Al$_{30}$Ga$_{6}$N$_{36}$ doped with strontium by HSE06 momentum matrix elements and transition energies -> rate coefficient for radiative electron capture 0.184 10⁻¹³ cm³/s